DFT results

ordered Hf$_{0.5}$Zr$_{0.5}$Au (P4mm) was studied in LAK, where its density of states N(E) averaged over approximately E$_F$ ± 0.2 eV equals 0.483 states/eV per atom and its average v$_F$ equals 4.775 10⁵ m/s.

BaPd4Zn8 (I4/mmm) was studied in r²SCAN, where its EFG tensor eigenvalue V$_{zz}$ for Ba equals 5.98 ×10²¹ V/m², its EFG asymmetry parameter η at the Ba site equals 0.00, its absolute value of eQV_zz/h at the barium nucleus equals 34.1 MHz, its frequency of the uppermost Ba NQR line equals 17.1 MHz, its EFG tensor eigenvalue V$_{zz}$ for Pd equals -8.72 ×10²¹ V/m² and its EFG asymmetry parameter η at the Pd site equals 0.69.

Within r²SCAN, perovskite YRuO$_3$ is found to have an energy above the convex hull of 76 meV per atom, an E$_{coh}$ of 6.23 eV atom⁻¹ and a volumetric mass density of 6.91 g cm⁻³.

La$_2$Pt$_4$Sn$_3$Sb (P$\bar{4}$m2) was studied in r²SCAN, where its Sb 5p partial density of states at the Fermi level per eV per Sb atom equals 0.23.

Within r²SCAN+rVV10, TiSi$_2$(021) (Cmcm) deposited on GaP(110) (remark: this method failed a lab check: work of separation) is found to have a W$_{sep}$ of 1.35 J/m^2.

RbBa$_2$PuI$_8$ (P2/m) was studied in r²SCAN+U, where its energy above the convex hull equals 63 meV per atom and its volumetric mass density equals 4.25 g cm⁻³.

Within r²SCAN, the (0 0 1) surface of TiVB$_2$ (Amm2) is found to have a surface formation energy of 2.93 J/m^2.

Within r²SCAN+rVV10, NaBC$_6$H$_3$F$_5$ (P2$_1$) is found to have a calculated band-gap energy of 4.00 eV.

Within GGA-PBEsol, ZrTi$_2$Si$_6$ (C222) is found to have an average volume per atom of 14.7 Å³/atom.

Cs3Sn2Br7 (I4/mmm) was studied in r²SCAN+rVV10 shifted to the HSE06 gap, where its zero-frequency electronic refractive index equals 2.23, its ε$_∞$ equals 4.99, its n at 589 nm equals 2.47, its long-wavelength birefringence equals 0.268, its Δn(589 nm) equals 0.236 and its E$_{onset}$ (direct absorption, α = 1/μm) equals 1.30 eV.

Ac$_2$CuCoO$_6$ (C2/m) was studied in r²SCAN+U, where its energy above the convex hull equals 0.0 meV per atom, its volumetric mass density equals 9.17 g cm⁻³ and its spin-orbit-corrected formation energy per atom equals -2.452 eV atom⁻¹.

Within r²SCAN + SOC, electron transport in MoP$_4$ (C2/c) (remark: The undoped crystal's own electrons and holes change the coefficient by 10 μV/K or more up to 10²⁰ per cm³ at 300 K, up to 10²⁰ at 600 K and up to 10²¹ at 900 K, and the second set's often at heavier doping and lower temperature too. Those values hang on the overlap, and on giving electrons and holes the same relaxation time. r2SCAN can close a real gap. HSE06 gives these bands a gap of 0.03 eV) is found to have a Seebeck coefficient at 900 K and a carrier concentration of 1e+18 cm⁻³ of -17 μV/K, a Seebeck coefficient at 900 K and a carrier concentration of 1e+19 cm⁻³ of -18 μV/K, a Seebeck coefficient at 900 K and a carrier concentration of 1e+20 cm⁻³ of -32 μV/K and a Seebeck coefficient at 900 K and a carrier concentration of 1e+21 cm⁻³ of -76 μV/K.

Rb2LiLuF6 (Fm-3m) was studied in r²SCAN, where its per-atom electron population of the occupied F(2p) states equals 5.7 and its VBM-referenced center of mass of the occupied F 2p partial DOS equals -1.85 eV.

Within r²SCAN, K2MgRuH6 (P-3m1) is found to have a m$_e$* (DOS) of 2.2 m_0, an effective density of states for electrons at T = 300 K of 8.2e+19 cm^-3, a splitting between the lowest and second-lowest conduction bands of 0.41 eV, a hole effective mass of 32 m_0, a hole DOS effective mass of 41 m_0 and an effective valence band density of states (300 K) of 6.5e+21 cm^-3.

Ca$_2$AuGa$_4$Al$_3$ (P$\bar{4}$m2) was studied in r²SCAN, where its calculated E$_{gap}$ with SO coupling equals 0.00 eV.

Within r²SCAN, La$_2$PdPt$_3$Sn$_2$ (P3m1) is found to have a L* value of 67, a CIELAB a* of 3, a color parameter b* of -2 and a CIE 1976 a,b chroma of 4.